cubic SrZrO3 (space group Pm-3m) by DFT-LDA -> conventional cell volume 69.07 Å³, number of formula units Z 1
ScTiCo$_2$ (space group Fm-3m) by GGA-PBEsol -> volume of the conventional unit cell 216.5 Å³, number of atoms in the cell 16
La$_{11}$Au$_{12}$GaBi$_{16}$ (space group P2) by HSEsol -> unit cell volume 1069 Å³, number of atoms in the cell 40, volume per atom 26.73 Å³
Ti3Co3Ge2Si (space group P-62m) by GGA-PBEsol -> unit cell volume 117.0 Å³, number of formula units Z 1
Ti2Ir2Co2MgGa (space group P-4m2) by r²SCAN -> unit cell volume 109.9 Å³, number of formula units Z 1
In$_2$SeBr$_4$ (space group I4/mmm) by r²SCAN -> cell volume 489.0 Å³, number of atoms in the cell 14
Nb$_2$C (space group P-3m1) by GGA-PBEsol -> cell volume (Z = 1) 41.43 Å³
HfCuGeAs (space group P4/nmm) by r²SCAN -> volume of the conventional unit cell 130.5 Å³, number of formula units Z 2
Ge$_{10}$SiC (space group Cm) by PET-OMAD-S (machine-learned potential) -> unit cell volume 489.9 Å³, number of atoms in the cell 24, volume per atom 20.41 Å³
PtAg15 (space group P-6m2) by EAM (force field) -> volume of the unit cell 270.9 Å³, number of formula units Z 1
PdGeS (space group Pca2$_1$) by PET-MAD-S 1.6 (machine-learned potential) -> cell volume V (12 atoms) 208.0 Å³, volume per atom 17.33 Å³
RbSc(SeO$_3$)$_2$ (space group P6$_3$mc) by AM05 -> unit cell volume (Z = 2) 347.6 Å³, volume per atom 17.38 Å³